GGA-PBE gives SiGe3O8 (P3, No. 143) a unit-cell volume of 211.3 Å³, a number of formula units Z of 1 and a volume per atom of 17.61 Å³.

r2SCAN meta-GGA predicts that Ru3Sr3O13 (P-1, No. 2) has a unit-cell volume (Z = 2) of 530.5 Å³ and a volume per atom of 13.96 Å³.

r2SCAN meta-GGA gives NbEu3O6 (P21/c, No. 14) a unit-cell volume (Z = 2) of 286.0 Å³.

r2SCAN meta-GGA gives Ni4ThCa (F-43m, No. 216) a unit-cell volume of 370.3 Å³ and a number of atoms in the cell of 24.

GGA-PBE gives In3Pt3BC (Amm2, No. 38) a unit-cell volume of 343.5 Å³, a number of formula units Z of 2 and a volume per atom of 21.47 Å³.

r2SCAN meta-GGA predicts that PdNiPt2Zr4 (P1, No. 1) has a unit-cell volume of 148.1 Å³ and a number of formula units Z of 1.

r2SCAN meta-GGA predicts that AlInO3 (P63/mmc) has a unit-cell volume of 108.9 Å³ and a number of formula units Z of 2.

TPSS gives MnCo (Pm-3m, No. 221) a unit-cell volume (2 atoms) of 22.60 Å³.